First-principles data

Hg3SSe2 in P3m1, no. 156, using the Cd3SSe2 cell parameters by DFT-HSE06 -> calculated band gap 0.00 eV
KGaH2 in Pnma, no. 62 by DFT-r2SCAN -> calculated band gap 1.97 eV
TlMg2SbO6 in R3 by evGW0 -> calculated band gap 3.49 eV
MgGeP2O8 in C2/m, -2% uniaxial strain along [001] by DFT (LDA) -> calculated band gap 3.46 eV
Zr2AuAg(110) in P4mm, no. 99, d_slab = 7.4 Å by DFT-HSE06 -> calculated band gap 0.00 eV
ScIrCoGa in F-43m by LAK -> calculated band gap 0.00 eV
CaTi4N6 in Cmcm by DFT-HSE06 -> calculated band gap 1.14 eV
Ba3Cr2O7 in P-1 by DFT-HSE06 -> calculated band gap 2.06 eV
BTe in R-3m by DFT-HSE06 -> calculated band gap 1.91 eV
MgZnBiSbN4 in Pc, -1% biaxial strain in the (001) plane by DFT-r2SCAN -> calculated band gap 1.12 eV
RhPt2Ag in R-3m, no. 166 by DFT-HSE06 -> calculated band gap 0.00 eV
BeZn4S4Te in R3m, no. 160, [11-20] axis strained uniaxially by -1.2% by DFT-PBEsol (remark: doubtful: the gap is so narrow that the bands may be crossed or inverted) -> calculated band gap 0.14 eV